Computed values

crystal, symmetry, functional, remark, result
Mn2Fe3Pt3, Pmm2, DFT-PBEsol, doubtful, unit cell volume (8 atoms) 101.1 Å³
hexagonal Rb5AgP2, #194, r2SCAN+rVV10, -, conventional cell volume (16 atoms) 574.9 Å³; volume per atom 35.93 Å³
orthorhombic BeCdZnSe3, #44, PET-OMAD-S (machine-learned potential), -, volume of the conventional unit cell 265.7 Å³; number of formula units Z 2; volume per atom 22.14 Å³
monoclinic In4AlPAs4, #8, DFT (r2SCAN), -, conventional cell volume 532.8 Å³; number of formula units Z 2
hexagonal tungsten digermanide (WGe2), #180, DFT (r2SCAN), -, unit cell volume (Z = 3) 135.6 Å³
orthorhombic CsVO2, #62, PBE+U, -, volume of the conventional unit cell 319.2 Å³; number of atoms in the cell 16; volume per atom 19.95 Å³
Ti2Mo2CN3, Imm2, DFT-PBEsol, -, unit-cell volume 157.0 Å³; number of atoms in the cell 16
tetragonal Cu2AlBSe4, #82, PET-MAD-S 1.6 (machine-learned potential), -, volume of the conventional unit cell 307.7 Å³; number of formula units Z 2
orthorhombic HfSi3O8, #71, DFT (r2SCAN), -, cell volume V (24 atoms) 216.5 Å³
orthorhombic Sr2Mn2O5, #55, r2SCAN+U, -, volume of the conventional unit cell (Z = 2) 226.8 Å³; volume per atom 12.60 Å³
orthorhombic LaHfPt2, #38, DFT (LDA), -, volume of the conventional unit cell (Z = 2) 164.8 Å³; volume per atom 20.60 Å³
cubic tetrachlorosilane (SiCl4), #217, HSE06+D3, -, unit-cell volume (Z = 2) 366.7 Å³
trigonal MnCo2, #164, PET-OMat-S (machine-learned potential), -, cell volume V (Z = 1) 30.68 Å³
orthorhombic Mg3P2O8, #64, DFT (r2SCAN), -, unit cell volume (52 atoms) 507.7 Å³
Ga4Al4N5P3, Pm, PET-OMat-S (machine-learned potential), -, cell volume (16 atoms) 229.6 Å³
hexagonal scandium monosulfide (ScS), #187, DFT (r2SCAN), -, unit-cell volume (Z = 1) 36.40 Å³; volume per atom 18.20 Å³
CaCuSi, P-62m, SevenNet-0 (machine-learned potential), -, conventional cell volume 168.4 Å³; number of atoms in the cell 9
hexagonal Y5AlP6, #187, DFT-PBEsol, -, unit-cell volume (12 atoms) 311.9 Å³; volume per atom 25.99 Å³
tetragonal AgCuZnSiSe4, #82, HSE12, -, unit cell volume 365.9 Å³; number of atoms in the cell 16
orthorhombic lithium selenogallate, -, vdW-DF3-opt2, -, volume of the conventional unit cell (16 atoms) 374.7 Å³
antifluorite magnesium silicide, -, PET-OMat-S (machine-learned potential), -, unit cell volume (12 atoms) 258.0 Å³; volume per atom 21.50 Å³
V3Ge, P4/mmm, hybrid DFT (HSE06), -, conventional cell volume (4 atoms) 52.68 Å³
ScN, P42/mnm, hybrid DFT (HSE06), -, conventional cell volume 118.7 Å³; number of formula units Z 4
monoclinic Pt4CuSn, #12, MACE-MPA-0 (machine-learned potential), -, volume of the conventional unit cell 190.9 Å³; number of atoms in the cell 12